- monoclinic ordered In$_{2}$Se$_{2.5}$S$_{0.5}$ (C2/m): r2SCAN+rVV10 second-order elastic constant C$_{44}$ 23.5 GPa, second-order elastic constant C$_{55}$ 21.3 GPa, second-order elastic constant C$_{66}$ 24.1 GPa, second-order elastic constant C$_{15}$ -3.3 GPa, second-order elastic constant C$_{25}$ 0.6 GPa, second-order elastic constant C$_{35}$ -3.5 GPa
- 6H-SiC(000-1)/HfPt$_{3}$ interface: r2SCAN with HSE06 band edges (remark: this method failed its lab check) Φ$_{Bn}$ 1.03 eV, Φ$_{Bp}$ 1.88 eV
- orthorhombic FeLiO$_{2}$ (Pna2$_{1}$): r2SCAN+U V$_{zz}$ at the Li nucleus -0.032 ×10²¹ V/m², asymmetry parameter η of the Li EFG tensor 0.31, Li NQCC (absolute value) 0.031 MHz, max. NQR freq. (Li) 0.016 MHz, V$_{zz}$ at the Fe nucleus -1.35 ×10²¹ V/m², asymmetry parameter η of the Fe EFG tensor 0.29
- CaGeBr (R-3m): r2SCAN+rVV10 energy above the ground-state hull 34 meV/atom, E$_{coh}$ per atom 3.99 eV per atom, theoretical density 3.95 g/cm^3
- LaTa3O9 (Pnma), W on Ta's site, site 4a at 0 0 0: r2SCAN with HSE06 band edges (remark: further charges may be stable) no. of unpaired electrons for defect charge +1 0.00, no. of unpaired electrons for defect charge 0 1, no. of unpaired electrons for defect charge -1 2, no. of unpaired electrons for defect charge -2 3
- monoclinic Ag$_{2}$ScSe$_{6}$Sn$_{3}$ (C2/m): DFT-r2SCAN Fermi-level DOS including spin-orbit effects 0.22 per eV per atom
- a-TiO$_{2}$, electrons trapped by the film itself, mean over sites: DFT-r2SCAN (remark: the same calculation in HSE06 failed its lab check; a learned potential made the glass) (-1/0) acceptor level above the valence band 2.89 eV, (-2/-1) double acceptor level above the valence band 3.13 eV, (-2/0) transition level above the valence band 3.00 eV
- orthorhombic CuNi$_{3}$ (Pmmn): DFT-r2SCAN volume 11 Å³ per atom
- amorphous Si63Al29Mg8 oxide: a learned potential mass per unit volume 2.393 g/cm^3, number density of atoms 71.591 atoms/nm³, cation coordination number (average) 4.114
- orthorhombic Cd$_{4}$Ge$_{2}$Sr (Cmmm): DFT-r2SCAN volume 23 Å³ per atom
- orthorhombic Ge$_{5}$Ni$_{3}$Sr$_{2}$ (Ibam): DFT-r2SCAN unscreened intraband plasma energy 3.62 eV, unscreened plasma energy (minimum over polarisation directions) 3.34 eV, lowest plasmon energy 14.63 eV, plasmonic figure of merit −ε′/ε″ at 633 nm 0.31, percentage of solar radiation absorbed by an opaque slab 41 %, daylight transmittance of a 10 nm film 37 %
- orthorhombic Au$_{3}$Ba$_{2}$Zn (Fmmm): DFT-r2SCAN lightness in the CIE L*a*b* color space 77, a* coordinate in CIELAB color space -3, color parameter b* 6, C* (CIELAB color) 7
- tetragonal Bi$_{2}$Fe (I4/mcm), spins 90° spiral: DFT-PBEsol average distance from each atom to its closest neighbor 2.889 Å
- monoclinic ordered SnTe$_{0.5}$S$_{1.5}$ (C2/m), substitutional antimony impurity at the tin site, site 4g at 0 0.25 0: r2SCAN+rVV10 with HSE06 band edges (0/+1) donor level above the valence band 0.41 eV, (0/+1) donor level below the conduction band 0.65 eV, (-1/0) acceptor level above the valence band 0.59 eV, (-1/0) acceptor level below the conduction band 0.47 eV
- alpha-Mg2V2O7 (P21/c): DFT-r2SCAN second-order elastic constant C$_{44}$ 63.7 GPa, second-order elastic constant C$_{55}$ 51.2 GPa, second-order elastic constant C$_{66}$ 57.4 GPa, second-order elastic constant C$_{15}$ 12.6 GPa, second-order elastic constant C$_{25}$ 8.5 GPa, second-order elastic constant C$_{35}$ 11.7 GPa
- tetragonal Ba$_{7}$O$_{2}$Sb$_{3}$ (I4/mmm): r2SCAN+rVV10 spectral extent of optical hyperbolicity 0.00 eV, mean imaginary dielectric constant ε₂ due to interband transitions at wavelengths of 800 to 2500 nm 3.0